hexagonal Ca1 Pd2 Sn1 in P6₃/mmc was studied in r2SCAN meta-GGA, where its volume of the conventional unit cell equals 165.2 Å³ and its number of atoms in the cell equals 8.
Within r2SCAN meta-GGA, monoclinic Al5 As9 Ga3 Ge6 Si1 in Cm is found to have a unit cell volume (Z = 2) of 1096 Å³ and a volume per atom of 22.83 Å³.
Within rev-vdW-DF2, orthorhombic S3 Se1 Zn4 in Amm2 is found to have a cell volume of 309.8 Å³ and a number of formula units Z of 2.
tetragonal Mn3 Nb2 Zr1 in I4/mmm was studied in MACE-MPA-0 (machine-learned potential), where its cell volume V (24 atoms) equals 360.8 Å³ and its volume per atom equals 15.03 Å³.